First-principles data

According to PBEsol+DMFT, V2Pt2S6TeSe [Cm] has a Sommerfeld parameter γ of 47.03 mJ/(mol K²).

According to PBEsol+DMFT, FeIr3 [Pm-3m] (+2.25% uniaxial strain along [110], other dimensions held) has a Sommerfeld parameter γ of 17.504 mJ/(mol K²).

At the PBEsol+DMFT level, HfNiPtPd [Pmmm] shows a Sommerfeld parameter γ of 2.028 mJ/(mol K²).

At the PBEsol+DMFT level, Co2 Ni1 Si2 [P3m1] shows a Sommerfeld parameter γ of 39.580 mJ/(mol K²).

At the PBEsol+DMFT level, Ni5AlSe2 [I4/mmm] shows a Sommerfeld parameter γ of 14.392 mJ/(mol K²).

At the PBEsol+DMFT level, alpha-TiPt shows a Sommerfeld parameter γ of 5.732 mJ/(mol K²).

At the PBEsol+DMFT level, Na2Rh [Fm-3m] (at 3 GPa) shows a Sommerfeld parameter γ of 15.072 mJ/(mol K²).

At the PBEsol+DMFT level, As2 Fe1 Hf6 [P-62m] shows a Sommerfeld parameter γ of 20.475 mJ/(mol K²).

At the PBEsol+DMFT level, Co3 Ir1 Na4 Te8 [R-3m] shows a Sommerfeld parameter γ of 13.50 mJ/(mol K²).

At the PBEsol+DMFT level, C1 Mn1 Ta1 [P-62m] shows a Sommerfeld parameter γ of 5.319 mJ/(mol K²).

At the PBEsol+DMFT level, Ti3NbB4 [R-3m] shows a Sommerfeld parameter γ of 10.248 mJ/(mol K²).

At the PBEsol+DMFT level, Nb4CuSn [I422] (on the lattice of Nb4CuGa) shows a Sommerfeld parameter γ of 9.930 mJ/(mol K²).